First-principles data

According to r2SCAN meta-GGA, BaRh2AsP (space group Cmcm) has an ε2 at 3 eV excluding the intraband (Drude) term of 11 and an ε2 at 5 eV excluding the intraband (Drude) term of 6.8.
According to r2SCAN meta-GGA, GdSc15O24 (space group Pm) has an atomic volume of 11.4 Å³/atom.
At the r2SCAN meta-GGA level, BaScMg4 (space group F-43m) shows an average QTAIM charge of Ba of 0.85 e, an average QTAIM charge of Sc of 0.77 e and an average QTAIM charge of Mg of -0.40 e.
According to r2SCAN meta-GGA, Cu3Au-type Ni3In has an ε2 at 3 eV excluding the intraband (Drude) term of 8.1 and an ε2 at 5 eV excluding the intraband (Drude) term of 8.2.